Computed values

WC predicts that Ti2Co3Zn (space group R-3m, no. 166) has a unit cell volume (hexagonal axes) of 223.2 Å³, a number of atoms in the cell of 18 and a volume per atom of 12.40 Å³. MACE-MPA-0+D3(BJ) (machine-learned potential) predicts that LuSbBr6 (space group C2, no. 5) has a unit cell volume (16 atoms) of 531.5 Å³ and a volume per atom of 33.22 Å³. PBEsol predicts that TiVO4 (space group Pc, no. 7) has a unit cell volume of 120.7 Å³ and a number of atoms in the cell of 12. r²SCAN+rVV10 gives K2CuGaP2 (space group Pmmn, no. 59) a unit cell volume (12 atoms) of 278.8 Å³. r²SCAN predicts that Cu2HgSnSe2S2 (space group C2) has a unit cell volume (Z = 2) of 367.2 Å³. SCAN gives γ-titanium aluminide (space group P4/mmm, no. 123) a unit cell volume (2 atoms) of 32.03 Å³ and a volume per atom of 16.02 Å³. r²SCAN predicts that δ-tungsten carbide has a unit cell volume (2 atoms) of 20.83 Å³. r²SCAN+D4 gives H4SeO3I2 (space group P1, no. 1) a unit cell volume of 186.7 Å³ and a number of atoms in the cell of 10. PBE+U predicts that Fe4Mn3SnO12 (space group C2/m, no. 12) has a unit cell volume (40 atoms) of 429.2 Å³. rVV10 gives Hf3MoSSe5Te2 (space group Pm, no. 6) a unit cell volume (12 atoms) of 304.9 Å³. r²SCAN+rVV10 predicts that Lu3SCl7 (space group P3m1, no. 156) has a unit cell volume of 298.8 Å³ and a number of formula units Z of 1. MACE-MPA-0 (machine-learned potential) gives In2PAs (space group P3m1) a unit cell volume of 225.1 Å³, a number of formula units Z of 2 and a volume per atom of 28.14 Å³.